Calculated properties

1. LiSc(CN₂)₂ (space group C2/m): rev-vdW-DF2 mass per unit volume 2.43 g/cm^3, energy above the convex hull of competing phases -21 meV/atom
2. YSbSe (space group I4/mmm): PBEsol magnetization M 0.00 μB/atom